Computed values

| crystal | space group | method | cell volume [Å³] | number of atoms in the cell |
|---|---|---|---|---|
| BiInPt2 | P-6m2, hexagonal | r2SCAN | 86.20 | 4 |